BEEF-vdW predicts that SnNiSrGe2 in I4mm has a unit-cell volume (Z = 2) of 219.2 Å³ and a volume per atom of 21.92 Å³.
r²SCAN gives BaRbSb in P6_3/mmc a unit-cell volume (Z = 2) of 243.5 Å³ and a volume per atom of 40.59 Å³.
WC predicts that PbZrSr2O6 in R3 has a unit-cell volume (hexagonal axes) of 433.8 Å³ and a number of formula units Z of 3.
PET-OMat-S (machine-learned potential) predicts that Ni2Fe3MnGe2 in Fmmm has a unit-cell volume of 384.7 Å³, a number of atoms in the cell of 32 and a volume per atom of 12.02 Å³.
GGA-PBEsol gives GaIn2N2As in P3m1 a unit-cell volume (Z = 2) of 211.2 Å³.
WC predicts that zinc-blende InP in F-43m has a unit-cell volume (8 atoms) of 203.2 Å³.
SevenNet-0 (machine-learned potential) predicts that Sn2CaTe3 in P-3m1 has a unit-cell volume of 197.1 Å³ and a number of formula units Z of 1.
r²SCAN gives Rh3MgTe6 in P-31c a unit-cell volume (20 atoms) of 491.2 Å³.
GGA-PBEsol predicts that SnZn5CaLi5 in Cm has a unit-cell volume of 407.2 Å³ and a number of formula units Z of 2.
TPSS predicts that BaCa3H4N4 in I4mm has a unit-cell volume of 319.7 Å³ and a number of formula units Z of 2.
r²SCAN predicts that GaLa3CaSi3 in Pmm2 has a unit-cell volume (Z = 1) of 208.0 Å³.
HSE predicts that TiGe2 in I4/mmm has a unit-cell volume (Z = 2) of 95.38 Å³.